According to r2SCAN with HSE06 band edges, S on F's site in ZnPtF6 (R-3) (in the growth that favours it most) has an E_form (EF at midgap) of 3.20 eV. At the r2SCAN with HSE06 band edges level, interstitial Li in Li3SmSb2 (P-3m1) (in the growth that favours it most) shows an E_form (EF at midgap) of 0.58 eV. At the r2SCAN with HSE06 band edges level, F on the Se site in monoclinic Sn3Zn3Cu6Se4S8 (Cm, #8) (site 2a at 0.22 0 0.42, in the growth that favours it most) (remark: further charges may be stable) shows an E_form (EF at midgap) of 1.11 eV. At the r2SCAN+rVV10 with HSE06 band edges level, a vacancy on the S sublattice in cubic TaAg3S4 (P-43m, #215) (in the growth that favours it most) shows an E_form (EF at midgap) of 2.11 eV.